Task: estimate the PET-OMAD-S (machine-learned potential) result for SnS (tin monosulfide) (space group Pnma).
Answer: unit cell volume 185.8 Å³ and number of formula units Z 4

Q: What does PBE give for La2O6W (space group R-3)?
A: The unit-cell volume (hexagonal axes) is 555.3 Å³ and the number of formula units Z is 3.